DFT results

Nb2CrMn (Fm-3m, cubic), [001] axis strained by +2%, remaining dimensions unchanged
functional: DFT-r2SCAN
lowest optical phonon at the zone centre (negative if imaginary): 217.9 cm⁻¹

Y3Ag3Bi4 (I-43d, cubic)
functional: r2SCAN+rVV10
nearest neighbours (Ag–Bi): 2.84 Å
nearest neighbours (Y–Ag): 3.09 Å

chalcopyrite CuAlS2 (I-42d), Cu on Al's site
functional: r2SCAN with HSE06 band edges
unpaired electrons (charge 0): 2
unpaired electrons (charge -1): 1
unpaired electrons (charge -2): 0.00

La2Ni2In (P4/mbm, tetragonal)
functional: DFT-r2SCAN
field gradient Vzz (La): -3.41 ×10²¹ V/m²
field gradient's asymmetry (La): 0.74
quadrupole coupling size (La): 17.0 MHz
highest NQR line (La): 3.43 MHz
field gradient Vzz (Ni): 6.07 ×10²¹ V/m²
field gradient's asymmetry (Ni): 0.05